Calculated properties

Task: estimate the PBEsol result for Mg2Ge2AsP3 (C2).
Answer: volume of the unit cell (16 atoms) 360.9 Å³

Task: estimate the r2SCAN result for copper titanium sulfide (Cu4TiS4) (I-42m).
Answer: volume of the unit cell 309.2 Å³, number of atoms in the cell 18 and volume per atom 17.18 Å³

Task: estimate the PBEsol result for anti-CdCl2-type Cs2O.
Answer: volume of the unit cell (hexagonal axes, Z = 3) 304.1 Å³

Q: What does r2SCAN give for intermetallic HfTi2Ir5 (Amm2)?
A: The volume of the unit cell (Z = 2) is 243.2 Å³ and the volume per atom is 15.20 Å³.

Task: estimate the r2SCAN result for Sr3Al (P4/mmm).
Answer: volume of the unit cell (Z = 1) 172.5 Å³

Q: What does r2SCAN give for LiSb3O8 (P2_1/c)?
A: The volume of the unit cell (48 atoms) is 534.1 Å³ and the volume per atom is 11.13 Å³.

Task: estimate the SevenNet-0 (machine-learned potential) result for Be2ZnCdTe4 (Pc).
Answer: volume of the unit cell 438.7 Å³ and number of formula units Z 2

Task: estimate the r2SCAN result for BiTeO4 (Cc).
Answer: volume of the unit cell (Z = 8) 673.4 Å³

Q: What does r2SCAN give for intermetallic WFeRuIr (Pmmm)?
A: The volume of the unit cell (4 atoms) is 55.32 Å³ and the volume per atom is 13.83 Å³.

Q: What does PET-OMat-S (machine-learned potential) give for scandium indium nitride (ScInN2) (C2/m)?
A: The volume of the unit cell is 196.7 Å³ and the number of formula units Z is 4.

Task: estimate the r2SCAN result for titanium gallium fluoride (TiGa2F8) (C2/m).
Answer: volume of the unit cell (22 atoms) 292.2 Å³ and volume per atom 13.28 Å³

Task: estimate the MACE-MPA-0+D3(BJ) (machine-learned potential) result for lead strontium hafnium oxide (PbSrHf2O6) (Pmm2).
Answer: volume of the unit cell 141.9 Å³ and number of atoms in the cell 10

Task: estimate the PET-OMAD-S (machine-learned potential) result for GeCSi6 (Pm).
Answer: volume of the unit cell 278.2 Å³ and number of atoms in the cell 16

Q: What does HSE06+D3(BJ) give for TiSn2S4Te2 (Cm)?
A: The volume of the unit cell (18 atoms) is 440.3 Å³.

Task: estimate the LDA result for MoWS6 (C2/m).
Answer: volume of the unit cell 289.6 Å³, number of formula units Z 2 and volume per atom 18.10 Å³

Task: estimate the PBEsol result for intermetallic Au4Li3 (Immm).
Answer: volume of the unit cell 212.2 Å³ and number of atoms in the cell 14

Task: estimate the r²SCAN+rVV10 result for COS (R3m).
Answer: volume of the unit cell (hexagonal axes) 182.4 Å³ and number of formula units Z 3

Q: What does r2SCAN give for CeMnGe (P4/nmm)?
A: The volume of the unit cell is 131.4 Å³ and the number of formula units Z is 2.

Task: estimate the AM05 result for In2Al3As3Bi2 (Imm2).
Answer: volume of the unit cell (Z = 2) 571.4 Å³

Q: What does HSE06 give for CdZn5S4Te2 (Cm)?
A: The volume of the unit cell is 568.9 Å³ and the number of atoms in the cell is 24.

Task: estimate the MACE-MPA-0 (machine-learned potential) result for lead zirconium titanium oxide (Pb2ZrTiO6) (I4mm).
Answer: volume of the unit cell 283.7 Å³ and number of atoms in the cell 20

Q: What does PBE give for tin lead fluoride (SnPbF4) (P4/mmm)?
A: The volume of the unit cell (Z = 1) is 103.3 Å³.

Q: What does SevenNet-0 (machine-learned potential) give for intermetallic Hf2NiAu (P4mm)?
A: The volume of the unit cell is 72.10 Å³ and the number of formula units Z is 1.

Task: estimate the PBEsol result for calcium scandium iron sulfide (CaSc2FeS6) (R-3).
Answer: volume of the unit cell (hexagonal axes, Z = 3) 595.0 Å³

Task: estimate the PBEsol result for barium strontium hafnium oxide (BaSrHf2O6) (Cmmm).
Answer: volume of the unit cell 282.5 Å³ and number of formula units Z 2

Task: estimate the PBEsol result for Mg2Zr2Ti (I4/mmm).
Answer: volume of the unit cell 211.2 Å³ and number of formula units Z 2

Task: estimate the r2SCAN result for sodium yttrium cadmium sulfide (NaYCd2S4) (P-3m1).
Answer: volume of the unit cell 192.8 Å³ and number of atoms in the cell 8

Task: estimate the PET-OMAD-S (machine-learned potential) result for Ba2Zn2SiSn (P-6m2).
Answer: volume of the unit cell (6 atoms) 169.6 Å³ and volume per atom 28.27 Å³

Task: estimate the r²SCAN+rVV10 result for cesium magnesium antimonide (Cs4MgSb2) (R-3m).
Answer: volume of the unit cell (hexagonal axes, Z = 3) 1162 Å³

Q: What does MACE-MPA-0 (machine-learned potential) give for O3-KCrS2?
A: The volume of the unit cell (hexagonal axes, Z = 3) is 246.3 Å³ and the volume per atom is 20.52 Å³.

Q: What does r²SCAN+D4 give for aluminum lithium silver oxide (Al2LiAgO4) (P-6m2)?
A: The volume of the unit cell (Z = 1) is 82.10 Å³ and the volume per atom is 10.26 Å³.

Q: What does r²SCAN+D3(BJ) give for Ga3TeSeS (Cm)?
A: The volume of the unit cell (24 atoms) is 617.7 Å³ and the volume per atom is 25.74 Å³.